formula & symmetry & method & result \\
\hline
Zr2TaB6 & R-3m & PBEsol & volume of the unit cell (hexagonal axes) 261.7 Å³; number of formula units Z 3 \\
orthorhombic Cs$_{2}$Na$_{3}$CoO$_{4}$ & Ibam, orthorhombic & PBE+U & volume of the unit cell (Z = 4) 777.2 Å³ \\
Ta2NbMo2Rh & I4/mmm & PBEsol & volume of the unit cell (24 atoms) 386.9 Å³; volume per atom 16.12 Å³ \\
hexagonal Zr$_{4}$Al$_{3}$ & P6/mmm, hexagonal & r2SCAN & volume of the unit cell 138.2 Å³; number of formula units Z 1 \\
cubic Cs$_{2}$SiH$_{6}$ & Fm$\bar{3}$m, cubic & OFR2 & volume of the unit cell 592.2 Å³; number of atoms in the cell 36 \\
tetragonal NbCo$_{8}$ & I4/mmm, tetragonal & SevenNet-0 (machine-learned potential) & volume of the unit cell (18 atoms) 205.7 Å³ \\
beta-CsCoO$_{2}$ & - & r2SCAN & volume of the unit cell 605.8 Å³; number of formula units Z 8 \\
PbVF6 & R-3m & SevenNet-l3i5 (machine-learned potential) & volume of the unit cell (hexagonal axes) 329.4 Å³; number of atoms in the cell 24 \\